First-principles data

With r²SCAN, we obtain for Mg₅Rh₂Au (space group Pbam, #55) a principal component of the electric field gradient at the rhodium site of 1.33 ×10²¹ V/m².
With r²SCAN+rVV10, we obtain for LaScSb (space group I4/mmm, #139) a principal component of the electric field gradient at the lanthanum site of -2.00 ×10²¹ V/m², a ηQ(La) of 0.00, a size of the La NMR quadrupolar coupling CQ of 9.99 MHz, a highest pure quadrupole resonance frequency of lanthanum of 2.14 MHz, a principal component of the electric field gradient at the scandium site of -1.71 ×10²¹ V/m² and a ηQ(Sc) of 0.37.
With r²SCAN+rVV10, we obtain for C₄H₉NO₂ (space group C2/c, #15) a principal component of the electric field gradient at the nitrogen site of 2.32 ×10²¹ V/m², a ηQ(N) of 0.08, a size of the N NMR quadrupolar coupling CQ of 1.15 MHz and a highest pure quadrupole resonance frequency of nitrogen of 0.882 MHz.
Calculations on Hf₂TiNbN (space group P4/mmm, #123) with r²SCAN yield a principal component of the electric field gradient at the nitrogen site of -1.35 ×10²¹ V/m², a ηQ(N) of 0.00, a size of the N NMR quadrupolar coupling CQ of 0.667 MHz and a highest pure quadrupole resonance frequency of nitrogen of 0.500 MHz.
Calculations on BaLaCuTe₂Se (space group Cmcm, #63) with r²SCAN+rVV10 yield a principal component of the electric field gradient at the tellurium site of 15.4 ×10²¹ V/m², a ηQ(Te) of 0.32, a principal component of the electric field gradient at the selenium site of 13.1 ×10²¹ V/m² and a ηQ(Se) of 0.80.
Calculations on AgScP₂S₆ (space group P3̄1c, #163) with r²SCAN+rVV10 yield a principal component of the electric field gradient at the phosphorus site of -0.57 ×10²¹ V/m², a ηQ(P) of 0.00, a principal component of the electric field gradient at the sulfur site of 17.2 ×10²¹ V/m², a ηQ(S) of 0.09, a size of the S NMR quadrupolar coupling CQ of 28.9 MHz and a highest pure quadrupole resonance frequency of sulfur of 14.5 MHz.
Calculations on Cs₃K₃HgF₈ (space group R3̄m, #166) with r²SCAN yield a principal component of the electric field gradient at the cesium site of -12.8 ×10²¹ V/m², a ηQ(Cs) of 0.34, a size of the Cs NMR quadrupolar coupling CQ of 1.06 MHz, a highest pure quadrupole resonance frequency of cesium of 0.225 MHz, a principal component of the electric field gradient at the potassium site of 2.26 ×10²¹ V/m² and a ηQ(K) of 0.37.
Calculations on CaLa₂MgNi (space group P4/mmm, #123) with r²SCAN yield a principal component of the electric field gradient at the calcium site of -0.56 ×10²¹ V/m², a ηQ(Ca) of 0.00, a size of the Ca NMR quadrupolar coupling CQ of 0.553 MHz, a highest pure quadrupole resonance frequency of calcium of 0.119 MHz, a principal component of the electric field gradient at the lanthanum site of 3.79 ×10²¹ V/m² and a ηQ(La) of 0.08.
Calculations on Ba5P2OSe (space group Cmc21) with r²SCAN+rVV10 yield a principal component of the electric field gradient at the oxygen site of 1.34 ×10²¹ V/m², a ηQ(O) of 0.83, a size of the O NMR quadrupolar coupling CQ of 0.827 MHz, a highest pure quadrupole resonance frequency of oxygen of 0.225 MHz, a principal component of the electric field gradient at the selenium site of -1.77 ×10²¹ V/m² and a ηQ(Se) of 0.10.
Calculations on GaCr₂V₂S₈ (space group Imm2, #44) with r²SCAN yield a principal component of the electric field gradient at the gallium site of 0.27 ×10²¹ V/m², a ηQ(Ga) of 0.57, a size of the Ga NMR quadrupolar coupling CQ of 1.10 MHz, a highest pure quadrupole resonance frequency of gallium of 0.579 MHz, a principal component of the electric field gradient at the chromium site of 1.39 ×10²¹ V/m² and a ηQ(Cr) of 0.44.
Calculations on LaPtAl₄Ge₂ (space group R3̄m, #166) with r²SCAN yield a principal component of the electric field gradient at the lanthanum site of 1.88 ×10²¹ V/m², a ηQ(La) of 0.00, a size of the La NMR quadrupolar coupling CQ of 9.38 MHz, a highest pure quadrupole resonance frequency of lanthanum of 2.01 MHz, a principal component of the electric field gradient at the germanium site of -3.07 ×10²¹ V/m² and a ηQ(Ge) of 0.00.
Calculations on YNiGa₃ (space group I4̄m2, #119) with r²SCAN yield a principal component of the electric field gradient at the yttrium site of 2.69 ×10²¹ V/m², a ηQ(Y) of 0.00, a principal component of the electric field gradient at the nickel site of -0.46 ×10²¹ V/m², a ηQ(Ni) of 0.00, a size of the Ni NMR quadrupolar coupling CQ of 1.81 MHz and a highest pure quadrupole resonance frequency of nickel of 0.905 MHz.
With r²SCAN, we obtain for beta-CdUO₄ a principal component of the electric field gradient at the cadmium site of 4.08 ×10²¹ V/m², a ηQ(Cd) of 0.89, a principal component of the electric field gradient at the uranium site of -75.8 ×10²¹ V/m² and a ηQ(U) of 0.51.
Calculations on Ti₈C₄O₃N (space group R3̄m, #166) with r²SCAN yield a principal component of the electric field gradient at the oxygen site of -0.40 ×10²¹ V/m², a ηQ(O) of 0.90, a size of the O NMR quadrupolar coupling CQ of 0.245 MHz, a highest pure quadrupole resonance frequency of oxygen of 0.066 MHz, a principal component of the electric field gradient at the nitrogen site of -0.36 ×10²¹ V/m² and a ηQ(N) of 0.00.
Calculations on Y₂PCl₂ (space group P3̄m1, #164) with r²SCAN+rVV10 yield a principal component of the electric field gradient at the yttrium site of 1.00 ×10²¹ V/m², a ηQ(Y) of 0.00, a principal component of the electric field gradient at the phosphorus site of 0.44 ×10²¹ V/m², a ηQ(P) of 0.00, a principal component of the electric field gradient at the chlorine site of -1.27 ×10²¹ V/m² and a ηQ(Cl) of 0.00.
Calculations on Sc4PdAg (space group F-43m) with r²SCAN yield a principal component of the electric field gradient at the palladium site of 9.27 ×10²¹ V/m², a ηQ(Pd) of 0.00, a size of the Pd NMR quadrupolar coupling CQ of 148 MHz, a highest pure quadrupole resonance frequency of palladium of 44.4 MHz, a principal component of the electric field gradient at the silver site of -0.75 ×10²¹ V/m² and a ηQ(Ag) of 0.00.
Calculations on Rb4Hg2O (space group C2/m) with r²SCAN yield a principal component of the electric field gradient at the oxygen site of -0.61 ×10²¹ V/m², a ηQ(O) of 0.97, a size of the O NMR quadrupolar coupling CQ of 0.375 MHz and a highest pure quadrupole resonance frequency of oxygen of 0.100 MHz.
Calculations on ZnSiP (space group C2/m, #12) with r²SCAN yield a principal component of the electric field gradient at the phosphorus site of 6.09 ×10²¹ V/m² and a ηQ(P) of 0.15.
With r²SCAN, we obtain for Ca₂LaAu (space group Pnma, #62) a principal component of the electric field gradient at the calcium site of 1.68 ×10²¹ V/m², a size of the Ca NMR quadrupolar coupling CQ of 1.66 MHz, a highest pure quadrupole resonance frequency of calcium of 0.336 MHz and a principal component of the electric field gradient at the lanthanum site of -5.66 ×10²¹ V/m².
Calculations on CsTlB2Cl8 (space group R-3) with r²SCAN+rVV10 yield a principal component of the electric field gradient at the cesium site of -2.67 ×10²¹ V/m², a ηQ(Cs) of 0.00, a size of the Cs NMR quadrupolar coupling CQ of 0.221 MHz, a highest pure quadrupole resonance frequency of cesium of 0.047 MHz, a principal component of the electric field gradient at the thallium site of 0.52 ×10²¹ V/m² and a ηQ(Tl) of 0.00.
Calculations on BaSr₂Au₄ (space group I4̄2d, #122) with r²SCAN yield a principal component of the electric field gradient at the barium site of -3.88 ×10²¹ V/m², a ηQ(Ba) of 0.00, a size of the Ba NMR quadrupolar coupling CQ of 22.1 MHz, a highest pure quadrupole resonance frequency of barium of 11.1 MHz, a principal component of the electric field gradient at the strontium site of -1.01 ×10²¹ V/m² and a ηQ(Sr) of 0.97.
Calculations on C₄H₈Cl₃NO (space group Cc, #9) with r²SCAN+rVV10 yield a principal component of the electric field gradient at the oxygen site of -13.4 ×10²¹ V/m², a ηQ(O) of 0.42, a size of the O NMR quadrupolar coupling CQ of 8.31 MHz, a highest pure quadrupole resonance frequency of oxygen of 2.42 MHz, a principal component of the electric field gradient at the nitrogen site of -7.85 ×10²¹ V/m² and a ηQ(N) of 0.10.
With r²SCAN, we obtain for Y₆NiS₅ (space group C2/m, #12) a principal component of the electric field gradient at the nickel site of 1.77 ×10²¹ V/m², a ηQ(Ni) of 0.95, a size of the Ni NMR quadrupolar coupling CQ of 6.94 MHz and a highest pure quadrupole resonance frequency of nickel of 3.96 MHz.
Calculations on BaAg2SiTe3S (space group Cm) with r²SCAN+rVV10 yield a principal component of the electric field gradient at the silicon site of -1.49 ×10²¹ V/m², a ηQ(Si) of 0.50, a principal component of the electric field gradient at the sulfur site of 9.77 ×10²¹ V/m², a ηQ(S) of 0.81, a size of the S NMR quadrupolar coupling CQ of 16.4 MHz and a highest pure quadrupole resonance frequency of sulfur of 9.05 MHz.